DFT results

* Bi2TeSe5 in Cmcm: r2SCAN+D4 magnetic moment 0.00 μB per atom
* La5Au in P4/mmm: r2SCAN magnetic moment 0.00 μB per atom
* CsRb₂MnO₄ (cesium rubidium manganese oxide) in I-42m, at a pressure of 1.5 GPa: PBEsol+SOC magnetic moment 0.25 μB per atom
* Rb₃Nb₂Br₉ (rubidium niobium bromide) in P6₃/mmc: r2SCAN+rVV10 magnetic moment 0.00 μB per atom
* Pb₂Re₂O₉ (lead rhenium oxide) in C2/c: r2SCAN magnetic moment 0.00 μB per atom
* ilmenite-type manganese metagermanate, biaxial ε∥ = -0.5%, (0001) plane: PBEsol magnetic moment 0.00 μB per atom
* Fe₂OCl₂ in Fddd: r2SCAN+U magnetic moment 0.00 μB per atom
* NpPu₂F₁₁ (neptunium plutonium fluoride) in Ibam: r2SCAN+U magnetic moment 0.86 μB per atom
* Mn₃Si (trimanganese silicide) in Pmmn: PBEsol (remark: doubtful) magnetic moment 0.12 μB per atom
* Mg-V-Ru compound MgV₅Ru₆ in Immm: r2SCAN magnetic moment 0.17 μB per atom
* NdO₂ (neodymium dioxide) in C2/m, (010) surface, 4.0 Å thick layer: PBEsol magnetic moment 1.00 μB per atom
* V₃SiB₄ in Pmmm: r2SCAN magnetic moment 0.00 μB per atom
* Mg-Zr-Cu compound MgZrCu in P-62m: r2SCAN magnetic moment 0.18 μB per atom
* Rh2Ni3 in Immm, -1.5% biaxial strain in the (100) plane, other dimensions held: PBEsol (remark: doubtful: two programs disagree under PBEsol) magnetic moment 0.00 μB per atom
* Cs₂AuI₅ (cesium gold iodide) in I4mm: r2SCAN+rVV10 magnetic moment 0.00 μB per atom
* La5CoGe2 in Pbam: r2SCAN magnetic moment 0.01 μB per atom